| Formula | Symmetry | Case | Theory | Remark | Result |
|---|---|---|---|---|---|
| BiZnInS$_{4}$ | No. 74 | - | r²SCAN with spin–orbit coupling | The undoped crystal's own electrons and holes change the coefficient by 10 μV/K or more up to 10¹⁹ per cm³ at 900 K, and the second set's often at heavier doping and lower temperature too. Those values hang on the gap, and on giving electrons and holes the same relaxation time. r2SCAN usually makes a gap too narrow. HSE06 gives these bands a gap of 1.20 eV | undoped Seebeck coefficient at 600 K -374 uV/K; undoped Seebeck coefficient at 900 K -261 uV/K |
| ordered W$_{0.5}$Mo$_{0.5}$S$_{0.5}$Se$_{1.5}$ | No. 6 | - | r²SCAN+D3(BJ) | - | a 5.657 angstrom; lattice parameter b 3.268 angstrom; lattice parameter c 12.90 angstrom; volumetric mass density 7.643 g/cm³; avg. NN distance r$_{NN}$ 2.465 angstrom; cell angle beta (conventional cell) 90.03 deg |
| ordered Cd$_{0.5}$Zn$_{0.5}$Se$_{0.5}$Te$_{0.5}$ | No. 24 | - | PBEsol | doubtful | average electronic part of the relative permittivity 8.691; mean κ$_{lat}$ (T = 300 K) 4.401 W/mK; isotropic average of the lattice thermal conductivity tensor at 300 K in the absence of isotopic disorder 4.471 W/mK; long-wavelength refractive index n$_{∞}$ averaged over polarisation directions 2.948 |
| dicalcium cuprate | No. 71 | [100] axis strained by -3%, remaining dimensions unchanged | r2SCAN | - | lowest zone-centre optic mode frequency (negative when imaginary) 164.4 1/cm |